Computed values

Pb4STe3 (space group P4/mmm), +1% uniaxial strain along [001]
functional: HSE06
mean transverse strain: -0.054 %

C-type yttrium sesquioxide, Si on the Y site paired with Hf on the Y site
functional: HSE06
net spin moment (charge +3): 1 μB
net spin moment (charge +2): 0 μB
net spin moment (charge 0): 0 μB
net spin moment (charge -1): 1 μB
net spin moment (charge -2): 0 μB